Compound, Space group, Theory, Average volume per atom [Å3/atom]
orthorhombic PdLiGeO4, "Imma, no. 74", r²SCAN, 10.7
L10 FePd, P4/mmm, vdW-DF-cx, 13.2